Calculated properties

r2SCAN+rVV10 shifted to the HSE06 gap gives NaYZnCl6 (P-31c) a static refractive index n(0) of 1.75, an ion-clamped dielectric constant of 3.07, a refractive index at a wavelength of 589 nm of 1.78, an optical anisotropy Δn in the long-wavelength limit of 0.028, a 589 nm birefringence of 0.031 and a ν<sub>d</sub> of 41. DFT (r2SCAN) gives CuScZr<sub>2</sub> (P4mm, No. 99) a B<sub>0</sub> of 89 GPa. DFT (r2SCAN) predicts that ordered Pt<sub>3</sub>Ga<sub>0.5</sub>Al<sub>0.5</sub> (P4/mmm, No. 123) has a ρλ figure of merit along the worst transport axis of 11.0 ×10⁻¹⁶ Ω m². PBEsol+D3(BJ) gives AsCuLi<sub>2</sub>S<sub>4</sub> (I-42m, No. 121) (remark: doubtful: it includes the strain energy of another functional's geometry) a formation energy of -0.67 eV per atom. DFT-PBEsol predicts that TiTa (P4/nmm) has a B<sub>0</sub> of 149 GPa. DFT-PBEsol predicts that ordered Cd<sub>0.25</sub>Mg<sub>0.75</sub>S<sub>0.5</sub>Te<sub>0.5</sub> (Pm, No. 6) (+1.5% biaxial strain in (001), no Poisson relaxation) has a frequency of the lowest Γ-point optical mode (negative values denote imaginary frequencies) of 40.53 1/cm. DFT (r2SCAN) predicts that Ca<sub>2</sub>O<sub>7</sub>SbTa (Imma, No. 74) has a density of 5.86 g cm⁻³, an E<sub>compound</sub> − E<sub>competing</sub> phases of 18 meV atom⁻¹ and an energy of cohesion of 5.97 eV per atom. r2SCAN+rVV10 predicts that Bi<sub>2</sub>S<sub>6</sub>TbTl<sub>3</sub> (C2/m, No. 12) has a Tb–S nearest-neighbor distance of 2.77 Å, a Bi–S nearest-neighbor distance of 2.83 Å and a Tl–S nearest-neighbor distance of 3.17 Å. DFT (r2SCAN) gives Gd3IrGa2AlGe2 (Amm2) an average QTAIM charge of Gd of 1.46 e, an average QTAIM charge of Ir of -2.46 e, an average QTAIM charge of Ga of -0.04 e, an average QTAIM charge of Al of 1.47 e and an average QTAIM charge of Ge of -1.65 e. DFT (r2SCAN) gives MnPV (P-62m, No. 189) a formation energy of -0.74 eV per atom. DFT (r2SCAN) predicts that Sr2Ir2Cu (Immm) has a 5d-projected electron count per Ir site in the occupied bands of 8.3, a DOS-weighted average of E − E<sub>F</sub> over occupied Ir 5d states of -2.77 eV, a 3d-projected electron count per Cu site in the occupied bands of 9.8 and a DOS-weighted average of E − E<sub>F</sub> over occupied Cu 3d states of -2.94 eV. TASK predicts that S<sub>2</sub>SnSr (Amm2, No. 38) has a harmonic mean of the directional hole effective masses of 0.246 m0. DFT (r2SCAN) predicts that N<sub>2</sub>NiTh (P4/mmm, No. 123) has a B<sub>0</sub> of 218 GPa. MACE-MPA-0 (machine-learned potential) gives Fe<sub>Cr</sub> in CrGaTa (C2/m, No. 12) (on 1 of 12 sublattice sites) a substitutional energy of -0.20 eV. DFT (r2SCAN) predicts that O<sub>6</sub>PdSrTe (P312, No. 149) has an E(VB) − E(VB−1) of 0.11 eV. DFT (r2SCAN) gives HfZr2Rh2PdAl3 (Amm2) a lightness in the CIE L*a*b* color space of 81, a CIELAB red-green coordinate a* of -3, a b* of 4 and a C* of 5.